DFT results

With DFT-r2SCAN, we obtain for Ca2ScSbO6 (C2/m) an elastic constant (C11) of 288 GPa, an elastic constant (C12) of 82.7 GPa, an elastic constant (C13) of 121 GPa, an elastic constant (C22) of 290 GPa, an elastic constant (C23) of 104 GPa and an elastic constant (C33) of 296 GPa.
Calculations on Al3Ir2NiTi2Sc (Amm2, #38) with DFT-r2SCAN yield a states at the Fermi level per eV per atom of its element (Sc 3d) of 0.56, a states at the Fermi level per eV per atom of its element (Ti 3d) of 0.91, a states at the Fermi level per eV per atom of its element (Ni 3d) of 0.48, a states at the Fermi level per eV per atom of its element (Ir 5d) of 0.33 and a states at the Fermi level per eV per atom of its element (Al 3p) of 0.48.
Calculations on holes in C6H4CuN5 (P-1, #2) with HSE06 with spin–orbit coupling (remark: The holes are so heavy that they may hop rather than move in bands, which the calculation assumes) yield a Seebeck coefficient at 600 K (doping 1e+18 per cm³) of 779 μV/K, a Seebeck coefficient at 600 K (doping 1e+19 per cm³) of 581 μV/K, a Seebeck coefficient at 600 K (doping 1e+20 per cm³) of 383 μV/K and a Seebeck coefficient at 600 K (doping 1e+21 per cm³) of 186 μV/K.
With r2SCAN, from the optical spectrum, we obtain for TlMgNa2 (P63/mmc, #194) a plasma energy of the free electrons of 4.30 eV.